monoclinic Cu₂HgGeTe₂Se₂ (C2, No. 5), Fe_Cu; r²SCAN+rVV10 with HSE06 band edges (remark: further charges may be stable); no. of unpaired e⁻ (charge +1): 4
NaNpTeSe (R3m); r²SCAN+rVV10; formation energy from the elements: -1.5 eV atom⁻¹
rhombohedral Ba₂Mg₁₂Ag₅ (R3̄m, No. 166); DFT (r2SCAN); volume per atom: 24 Å^3/atom
CaMn2O2(PO4)2 (Fddd); r²SCAN+U; Bader partial charge averaged over Ca sites: 1.69 e; Bader partial charge averaged over Mn sites: 2.07 e; Bader partial charge averaged over P sites: 3.88 e; Bader partial charge averaged over O sites: -1.36 e
monoclinic Sr₂AuO₃ (C2/m, No. 12); an optimally tuned hybrid (PBE-based); tuned short-range exact-exchange admixture: 23.6 %; spread of the WF selected for tuning: 1.18 Å²
cubic V₆NiGa (Pm3̄, No. 200); DFT (r2SCAN) (remark: metallic, and in good metals electrons carry most of the heat); ratio of bulk modulus to shear modulus: 2.11; speed of longitudinal sound waves: 6.75 km s⁻¹; transverse elastic wave velocity v_t: 3.64 km s⁻¹; mean sound speed: 4.06 km s⁻¹; Debye temp.: 515 K; minimum lattice thermal conductivity: 1.4 W m⁻¹ K⁻¹
cubic NaHgPbSb (F4̄3m, No. 216), Se_Sb, substitution level 1/8; hybrid DFT (HSE06); calculated E_gap (HOMO-LUMO): 0.000 eV
cubic BaAuGa (P2₁3, No. 198); DFT (r2SCAN); plasma frequency: 1.9 eV; RMS Fermi speed: 0.42 ×10⁶ m/s; D(E_F) including both spins: 0.22 per eV per atom; electron-phonon coupling strength: 0.19; electron–phonon transport coupling constant λ_tr: 0.19; λ_tr-weighted median phonon energy: 9.0 meV
cubic Ag₃(SeO₄)F (P4̄3m, No. 215); DFT (r2SCAN); single-crystal elastic constant C11: 75.8 GPa; single-crystal elastic constant C12: 69.4 GPa; single-crystal elastic constant C44: 7.8 GPa
orthorhombic Sr₃Pd₃Zn (Cmcm, No. 63); DFT (r2SCAN); unscreened plasma energy of the conduction electrons: 3.20 eV; lowest unscreened intraband plasma energy over electric-field directions: 2.99 eV; lowest plasmon energy: 7.10 eV; −ε′/ε″ (633 nm): 0.31; solar absorptance of an opaque sample: 42 %; visible light transmittance of a 10 nm film: 43 %
orthorhombic Rb₂Co₃S₄ (Ibam, No. 72); DFT (r2SCAN); single-crystal elastic constant C11: 59.4 GPa; single-crystal elastic constant C12: 25.4 GPa; single-crystal elastic constant C13: 19.8 GPa; single-crystal elastic constant C22: 61.0 GPa; single-crystal elastic constant C23: 21.6 GPa; single-crystal elastic constant C33: 51.7 GPa
orthorhombic VPd₄Pt₃ (Pmmn, No. 59); DFT (r2SCAN); magnetic moment: 0.0 μ_B/atom
La2Pd4Sn3Si (P-4m2); DFT (r2SCAN); Poisson's ratio: 0.39; theoretical density: 8.31 g cm⁻³; B: 105 GPa; speed of longitudinal sound waves: 4.07 km s⁻¹
tetragonal Ba₃HfNb₄O₁₅ (P4bm, No. 100); r²SCAN shifted to the HSE06 gap; threshold energy for direct absorption of 1 per micrometer: 4.25 eV; calculated onset energy in excess of the band gap E_g: 0.57 eV; threshold energy for direct absorption of 10 per micrometer: 4.80 eV; α at 589 nm (direct transitions only): 0.00 per μm; theoretical maximum power conversion efficiency of a 0.5 μm thick solar cell from direct absorption: 0.1 %
tetragonal BeCdGe₂P₄ (I4̄, No. 82); DFT (r2SCAN); maximum Pockels coefficient r_max: 2.64 pm/V; maximum n³r: 88.4 pm/V; maximum electro-optic figure of merit n³r/ε (ε along the field): 7.29 pm/V
triclinic LiZn₆Al₁₇Te₃₂ (P1, No. 1); hybrid DFT (HSE06); calculated energy gap: 2.2 eV
Ga5Al3GeO14 (R3); DFT (r2SCAN); magnetic moment: 0.0 μ_B/atom
tetragonal Sr₂BiGaO₆(110) surface (I4/m, No. 87), outermost layer a half layer of Sr₂O₂, subsurface O, from the bulk band edges; hybrid DFT (HSE06); VBM depth below vacuum: 6.0 eV
L21 Co₂FeAl, dilute limit of S doping; DFT (r2SCAN) (remark: it replaces Al; with a chemical potential of -1.12 eV for the replaced atom); solution enthalpy referenced to the pure solute element: 0.16 eV
tetragonal FeNi₃Al₄ (P4/mmm, No. 123), +2.4% (100) biaxial strain; EAM (force field) (remark: without LO-TO splitting); top zone-centre optical mode: 272 cm⁻¹
triclinic C₂₄H₄₄Cu₂O₁₀ (P1̄, No. 2); hybrid DFT (HSE06); max. abs. magnetic moment per Cu atom (within atomic spheres): 0.74 Bohr magnetons
monoclinic Fr₅PaO₅ (C2/m, No. 12); r²SCAN+rVV10; zz component of the Pa electric-field-gradient tensor in its principal axis system: 73.8 ×10²¹ V/m²; electric field gradient asymmetry η at the protactinium nucleus: 0.07
orthorhombic Sr₂MgBiSb (Cmc2₁, No. 36), V_Sr, 4a (0, 0.03, 0), allowed μ_i giving the lowest defect ΔH_f; r²SCAN+rVV10 with HSE06 band edges; formation energy E_f of the defect with charge +2 for a Fermi level at the top of the valence band: 2.59 eV; formation energy E_f of the defect with charge 0 for a Fermi level at the top of the valence band: 2.43 eV; formation energy E_f of the defect with charge -1 for a Fermi level at the top of the valence band: 2.45 eV; formation energy E_f of the defect with charge -2 for a Fermi level at the top of the valence band: 2.55 eV
tetragonal CuMgO₂ (I4₁/amd, No. 141); r²SCAN+U; 3d-projected electron count per Cu site in the occupied bands: 9.2; DOS-weighted average of E − E_VBM over occupied Cu 3d states: -3.50 eV; 2p-projected electron count per O site in the occupied bands: 5.4; DOS-weighted average of E − E_VBM over occupied O 2p states: -2.80 eV